Calculated properties

Formula	Space group	Functional	Remark	Bulk modulus [GPa]
monoclinic Cu5Si	Cm	r2SCAN	-	162
tetragonal TiPd5Hg2	P4/mmm	PBEsol	-	172
NbCu2	I4/mmm	SevenNet-0 (machine-learned potential)	-	115
triclinic In8Cr(PF6)7F6	P1	r2SCAN	-	12
tetragonal ScZnAl2	P4/mmm	r2SCAN	-	91
WIr2	Immm	r2SCAN	-	366
triclinic Ba13Nb14O42	P-1	r2SCAN	-	187
hexagonal ScInS2	P6_3/mmc	PBEsol	-	54
monoclinic Cs2SrZn2S4	C2/m	PBEsol	-	28
rhombohedral Pd3AuAs8	R-3	r2SCAN	-	117
monoclinic BaAg2SiSe2Te2	C2	HSE12s	doubtful	35
tetragonal TaNbO5	P4/nmm	PBEsol	-	119
tetragonal SrMg4In8	I4/mmm	r2SCAN	-	42
orthorhombic TaMoB	Cmcm	r2SCAN	-	287
tetragonal HfSi3C4	P-4m2	PET-MAD-S 1.6 (machine-learned potential)	doubtful: the cell is unstable against strain in DFT	194
tetragonal BaMgRhGa2	P4/mmm	r2SCAN	-	66
tetragonal PbMgGa2N4	I-42m	r2SCAN	-	149
η-Hf3N2	R-3m	r2SCAN	-	223
monoclinic Sc4GaTe3	P2/c	r2SCAN	-	64
monoclinic SrMg2Ga2N4	Cm	r2SCAN+rVV10	-	132
BaIn2	Imma	r2SCAN+rVV10	-	37
rhombohedral NiGa2SnO6	R3	r2SCAN+U	-	204
C49 HfSi2	-	r2SCAN	-	136
monoclinic Ag2Te2S	C2/m	r2SCAN+rVV10	-	52
monoclinic CuCr2(P2O7)2	P2_1/c	r2SCAN+U	-	70
tetragonal CaIrSn5	P4/mmm	r2SCAN	-	70
triclinic CaCo5O10	P1	r2SCAN+U	-	128
cubic Ba2PdHfO6	Fm-3m	r2SCAN	-	168
trigonal PtCo5Ni4	P3m1	SevenNet-0 (machine-learned potential)	-	205
cubic Ba4CaTa3O12	Im-3m	r2SCAN	-	155
Be4B6O12Se	I-43m	r2SCAN	-	204
tetragonal TaPt	P4/mmm	HISS	-	282